α-cristobalite germanium dioxide; DFT-r2SCAN; electron Frohlich coupling 1.68; electron polaron binding 119 meV; electron polaron mass 0.62 m_e; hole Frohlich coupling 4.40; hole polaron binding 325 meV; hole polaron mass 9.1 m_e